DFT results

DFT (r2SCAN) run on Ge2Ni9W in P4/mmm, no. 123 finished: electronic density of states N(EF) with SO coupling = 0.74 per eV per atom